compound, symmetry, functional, result
Co2Sc3F15, Pmm2, r2SCAN+U, conventional cell volume 318.8 Å³; number of formula units Z 1
CuAgB2S2Se2, C2, r2SCAN+D4, cell volume 261.3 Å³; number of atoms in the cell 16
Co4HfZrSiGe3, Amm2, MACE-MPA-0 (machine-learned potential), unit-cell volume 286.7 Å³; number of formula units Z 2; volume per atom 14.34 Å³
Ba2SnGe, Amm2, r²SCAN, conventional cell volume 292.2 Å³; number of formula units Z 2
TiVMoSe4, Cm, r²SCAN, unit-cell volume 267.1 Å³; number of atoms in the cell 14
MnHPO3, R-3, r2SCAN+U, cell volume V (hexagonal axes) 433.1 Å³; number of formula units Z 6
IrRhCu6, P-6m2, GGA-PBEsol, volume of the conventional unit cell (Z = 1) 97.31 Å³; volume per atom 12.16 Å³
Mg4ZnAl, I422, BEEF-vdW, unit cell volume 249.5 Å³; number of atoms in the cell 12
chalcopyrite CuBS2, -, GGA-PBEsol, cell volume V (16 atoms) 220.2 Å³
hcp Dy, P63/mmc, revPBE, cell volume V (2 atoms) 66.00 Å³
LiZn2GaCd, I-4m2, GGA-PBEsol, unit cell volume (Z = 2) 190.4 Å³
VMoO5, P4/n, r2SCAN+rVV10, volume of the conventional unit cell 178.2 Å³; number of formula units Z 2; volume per atom 12.73 Å³
TiVC2, P4/mmm, r²SCAN, cell volume (Z = 1) 37.92 Å³
RbKMgCl4, I4mm, optB88-vdW, volume of the conventional unit cell (14 atoms) 396.9 Å³; volume per atom 28.35 Å³
SrLa2Cu6, P6/mmm, r²SCAN, cell volume V 189.5 Å³; number of formula units Z 1
Ca2GeS3, C2/c, LDA, conventional cell volume 502.4 Å³; number of formula units Z 4
PoO2, Fm-3m, r²SCAN, unit cell volume 162.1 Å³; number of formula units Z 4
Zr2TiSnS8, P-3m1, rev-vdW-DF2, unit-cell volume (Z = 1) 260.2 Å³; volume per atom 21.69 Å³
Cu3Au3Ga2, Fmmm, r²SCAN, unit-cell volume 471.9 Å³; number of atoms in the cell 32; volume per atom 14.75 Å³
B3SeS2, C2/m, HSE06, cell volume (Z = 4) 404.6 Å³
M'-LuTaO4, -, GGA-PBEsol, conventional cell volume (Z = 2) 141.6 Å³; volume per atom 11.80 Å³
Mg7Pt8Tl, I4/mmm, r²SCAN, unit cell volume (Z = 2) 507.2 Å³
LiZnGe, P63mc, r²SCAN, volume of the unit cell 97.41 Å³; number of atoms in the cell 6; volume per atom 16.23 Å³
Sr4CaSi3, I4/mcm, r²SCAN, cell volume (32 atoms) 1004 Å³; volume per atom 31.38 Å³
ZrNi4S4, I-42m, HSE06, volume of the unit cell 297.6 Å³; number of atoms in the cell 18
Rb2Te5, C2/m, HSE06, cell volume 568.5 Å³; number of formula units Z 2
NiGe, P4/nmm, LDA, unit cell volume (4 atoms) 50.30 Å³; volume per atom 12.58 Å³
Li2TaNbSe6, R3, HISS+SOC, "volume of the conventional unit cell (hexagonal axes, 30 atoms) 658.5 Å³"
TiPd12In3, P4/mmm, r²SCAN, unit cell volume (Z = 1) 250.9 Å³
LiCd3Ta2Pd18, I4mm, r²SCAN, volume of the unit cell (Z = 2) 742.6 Å³; volume per atom 15.47 Å³
Zr3Au2Zn9, Immm, r²SCAN, volume of the conventional unit cell (Z = 2) 456.7 Å³; volume per atom 16.31 Å³
V6Zn2C, I4/mmm, LDA, unit cell volume (18 atoms) 216.6 Å³